tetragonal DyFe2Si2 (space group I4/mmm) was studied in r2SCAN, where its net moment without 4f moments equals 5.01 μB per formula unit, its magnetisation without 4f moments equals 0.75 T and its spin polarisation at Fermi level percent without 4f moments equals 12.

monoclinic PrFeGe2O7 (space group P21/c) was studied in r2SCAN+U, where its net moment without 4f moments equals 0.00 μB per formula unit.

Within r2SCAN, tetragonal TmNi10Si2 (space group P4/nmm) is found to have a net moment without 4f moments of 0.65 μB per formula unit, a magnetisation without 4f moments of 0.051 T and a spin polarisation at Fermi level percent without 4f moments of -24.